| Compound | Space group | experiment | Functional | Result |
|---|---|---|---|---|
| Sc2S3 | No. 70 | band gap = 2.78 eV, band gap = 2.8 eV | HSE06 | theoretical least direct gap 2.02 eV; theoretical band gap with spin-orbit coupling 1.96 eV |
| Ag2MgSnS4 | No. 111 | - | HSE06 | theoretical least direct gap 1.59 eV; theoretical band gap with spin-orbit coupling 1.58 eV; theoretical least direct gap with spin-orbit coupling 1.58 eV |
| Rb2Pt(SeO3)2 | C2/m | - | HSE06 | theoretical least direct gap 3.69 eV; theoretical band gap with spin-orbit coupling 3.55 eV; theoretical least direct gap with spin-orbit coupling 3.58 eV |
| Fr2AsOF5 | No. 107 | - | HSE06 | theoretical least direct gap 5.24 eV; theoretical band gap with spin-orbit coupling 5.08 eV; theoretical least direct gap with spin-orbit coupling 5.20 eV |
| Na3AcS3 | No. 148 | - | r²SCAN+rVV10 | theoretical least direct gap 3.48 eV; theoretical band gap with spin-orbit coupling 3.46 eV |
| InSbTe3 | R3m | - | r²SCAN+rVV10 | theoretical least direct gap 0.74 eV |
| Sr2MgGe2O7 | P-421m | - | HSE06 | theoretical least direct gap 5.60 eV; theoretical band gap with spin-orbit coupling 5.50 eV; density 4.24 g/cm³; energy above competing phases -18 meV/atom |
| Ba2CaC6O6N6 | No. 148 | - | HSE06 | theoretical least direct gap 6.06 eV; theoretical band gap with spin-orbit coupling 6.03 eV |